Computed values

Formula  Functional  Remark  Density [g/cm³]
amorphous Al75Si25 oxide  r²SCAN+rVV10  a learned potential made the glass  3.01